[r2SCAN+U] MgWF6 (space group R-3): W 5d orbital occupancy per atom = 3.3, occupied W 5d band center relative to the valence band maximum = -3.95 eV, F 2p orbital occupancy per atom = 5.7, occupied F 2p band center relative to the valence band maximum = -5.10 eV